First-principles data

formula & symmetry & method & remark & result \\
\hline
Cs₂MgCrH₆ & P3̄m1, #164 & r2SCANh & - & cell volume V (Z = 1) 174.3 Å³ \\
Y₂InAs₃ & P6̄m2, #187 & GGA-PBEsol & - & unit cell volume 143.4 Å³; number of formula units Z 1 \\
Ag₆P₂Te₇S & Pm, #6 & PET-OMat-S (machine-learned potential) & - & volume of the unit cell 479.0 Å³; number of formula units Z 1 \\
trivanadium tetrasulfide (V₃S₄) & C2/m, #12 & PET-OMat-S (machine-learned potential) & not the ground state & volume of the conventional unit cell (14 atoms) 217.2 Å³; volume per atom 15.51 Å³ \\
MgIr2Al & Fm-3m & GGA-PBE & - & unit cell volume 227.3 Å³; number of atoms in the cell 16 \\
TiGeO₄ & Cmmm, #65 & GGA-PBE & - & unit cell volume (Z = 2) 124.1 Å³ \\
MgAl₈ & I4/mmm, #139 & r2SCAN meta-GGA & - & cell volume 297.5 Å³; number of formula units Z 2 \\
HfZr7Mo4O16(PO4)8 & P1 & HSE06 hybrid DFT & - & conventional cell volume 1074 Å³; number of formula units Z 1 \\
RaFe2O3(OH)2·9H2O & P-1 & r2SCAN+U+rVV10 & - & conventional cell volume (74 atoms) 624.6 Å³ \\
strontium peroxide (SrO₂) & Immm, #71 & HSE06 hybrid DFT & - & unit-cell volume 91.35 Å³; number of atoms in the cell 6; volume per atom 15.22 Å³ \\
Zn₆Se₅Te & R3, #146 & DFT-LDA & - & volume of the unit cell (hexagonal axes) 811.9 Å³; number of atoms in the cell 36; volume per atom 22.55 Å³ \\
ordered Sn₀.₅Ge₀.₅O & Pc, #7 & vdW-DF3-opt2 & - & unit cell volume 142.0 Å³; number of atoms in the cell 8 \\